Simulation summary

colquiriite-type LiCaCrF6
functional: PBE+U
net magnetic moment: 3.00 μB/formula unit

ScMgZr (#99)
functional: DFT-r2SCAN
net magnetic moment: 0.00 μB/formula unit

PbMnSiO4 (#62)
functional: DFT-r2SCAN
net magnetic moment: 0.00 μB/formula unit

FeRh8Pt2 (#12)
functional: DFT-r2SCAN
net magnetic moment: 0.00 μB/formula unit

Lu4B2O9 (#1)
functional: PBE0
net magnetic moment: 0.00 μB/formula unit

CaMn2Se4 (#227)
functional: vdW-DF
remark: not the ground state
net magnetic moment: 8.00 μB/formula unit

Ca2Ni3O8 (#12)
functional: r²SCAN+U
net magnetic moment: 0.00 μB/formula unit

BaOsF6 (#148)
functional: DFT-r2SCAN
net magnetic moment: 2.0 μB/formula unit

MnICl (#31)
functional: r²SCAN+U+rVV10
net magnetic moment: 0.00 μB/formula unit

CdNiSi2O6 (#15)
functional: r²SCAN+U
net magnetic moment: 0.00 μB/formula unit

Pd3Au5 (#65)
functional: DFT-r2SCAN
net magnetic moment: 0.00 μB/formula unit

Cu2MnSiSSe3 (#8)
functional: LC-ωPBE
remark: another spin order may be lower
net magnetic moment: 5.00 μB/formula unit

VWSe4 (#187)
functional: DFT (LDA)
net magnetic moment: 0.50 μB/formula unit

Na2Cu2B12O21 (#15)
functional: r²SCAN+U
net magnetic moment: 0.00 μB/formula unit

BaCrSe3 (#221)
functional: r²SCAN-L
remark: not the ground state
net magnetic moment: 2.83 μB/formula unit

beta-selenium(IV) oxide (#26)
functional: r²SCAN+rVV10
net magnetic moment: 0.00 μB/formula unit

SmLa (#166)
functional: DFT-PBE
remark: another spin order may be lower
net magnetic moment: 6.61 μB/formula unit

MnNbOF5·4H2O (#4)
functional: r²SCAN+U+rVV10
net magnetic moment: 0.00 μB/formula unit

Pu2O2Te (#139)
functional: DFT-r2SCAN
net magnetic moment: 10.0 μB/formula unit

cobalt tellurite (CoTeO3) (#62)
functional: DFT-HSE06
remark: not the ground state
net magnetic moment: 3.0 μB/formula unit

Ca2ZrFeO6 (#225)
functional: r²SCAN+rVV10
remark: doubtful: the run may have ended in a false, metastable or unconverged electronic or spin state; another spin order may be lower
net magnetic moment: 2.00 μB/formula unit

Co3O2(BO3) (#10)
functional: DFT-r2SCAN
net magnetic moment: 3.00 μB/formula unit

SrCaGaPN4 (I-4)
functional: DFT-HSE06
net magnetic moment: 0.00 μB/formula unit

ZrGeO3 (#148)
functional: HSE06+D3
net magnetic moment: 0.00 μB/formula unit